First-principles data

With r²SCAN, we obtain for Dy2RhAl4Si2(001) (I4/mmm) a work function of 2.65 eV.
With r²SCAN, we obtain for the (311) surface of Li2Ga (Cmcm) a work function of 3.48 eV.
Calculations on NdPd2O4(101) (I4_1/a) (terminated by O over NdO) with r²SCAN yield a work function of 4.63 eV.
Calculations on Ce3Ta2N6(103) (I4/mmm) with r²SCAN yield a work function of 2.87 eV.
With GGA-PBEsol, we obtain for V5W2Cr(100) (I4/mmm) (film 4.2 angstroms in thickness) a work function of 4.75 eV.
Calculations on the (010) surface of Mn5B6 (Cmmm) (ending in Mn over B and B) with r²SCAN yield a work function of 3.43 eV.
With r²SCAN, we obtain for pyrochlore Tl2Mn2O7(211) a work function of 5.49 eV.
Calculations on Co3PtNi3(0001) (P6_3/m) (film 4.1 angstroms in thickness) with r²SCAN yield a work function of 5.00 eV.
With HSE, we obtain for β-molybdenum monoboride(100) (Cmcm) (film 6.3 angstroms in thickness) a work function of 4.33 eV.
Calculations on VB3(11-20) (R-3m) (film 4.4 angstroms in thickness) with HSEsol yield a work function of 4.90 eV.
Calculations on the (001) surface of MgNi14In4SbN4 (P21/m) (no spin) with r²SCAN yield a work function of 4.26 eV.
With r²SCAN, we obtain for Fe3Rh4Si(11-20) (R-3m) a work function of 4.80 eV.
Calculations on SrYPd4In2(0001) (P-6m2) (terminated by Sr over Pd) with r²SCAN yield a work function of 2.50 eV.
With LDA, we obtain for a 2D sheet of ZrTi3Te8 (R-3m) (1L) a work function of 5.11 eV.
Calculations on MgV6O15(001) (Cm) (terminated by half a plane of O over 2 O) with r²SCAN yield a work function of 6.65 eV.
With GGA-PBEsol, we obtain for CoCu3Al5(100) (I-4m2) (film 4.0 angstroms in thickness) a work function of 4.53 eV.
With r²SCAN+rVV10, we obtain for the (010) surface of RbPtSn2 (Cmcm) a work function of 1.98 eV.
With r²SCAN+rVV10, we obtain for the (221) surface of Zr3HgO (Pm-3m) a work function of 3.67 eV.
Calculations on SrFeCoGe2(103) (I-4m2) (terminated by half a plane of Fe over Ge) with r²SCAN yield a work function of 3.47 eV.
Calculations on the (001) surface of Ag2NiRhO4 (P2/m) (ending in half a plane of Ag over 2 O) with r²SCAN yield a work function of 4.80 eV.
Calculations on Ti3FeIr2(101) (P4/mmm) (film 8.4 angstroms in thickness) with r²SCAN+rVV10 yield a work function of 3.82 eV.
With r²SCAN, we obtain for the (010) surface of EuSn (Cmcm) (ending in Eu over Sn) a work function of 2.39 eV.
Calculations on LaMg2Al9(0001) (R-3m) (terminated by Mg over Al) with r²SCAN yield a work function of 3.82 eV.
With HSE, we obtain for a (100) thin film of ZrPd2Zn2 (ca. 11 Å thick, in the ordered crystal's own setting, outermost Pd sites occupied by Ni) a work function of 4.29 eV.
With r²SCAN, we obtain for Ba11In6O3(110) (I4/mcm) (terminated by Ba over Ba6O4) a work function of 2.31 eV.
With r²SCAN, we obtain for Ti2Ta3Mo4(11-21) (P-3m1) a work function of 4.08 eV.
With r²SCAN+rVV10, we obtain for SnSb3(10-14) (R-3m) a work function of 4.67 eV.
With r²SCAN, we obtain for BaSc3InO2(001) (P4/nmm) a work function of 2.10 eV.
With r²SCAN, we obtain for the (211) surface of MnCuGa (Imma) a work function of 4.41 eV.
With r²SCAN, we obtain for EuZnGe(10-10) (P6_3/mmc) (terminated by ZnGe over ZnGe) a work function of 4.48 eV.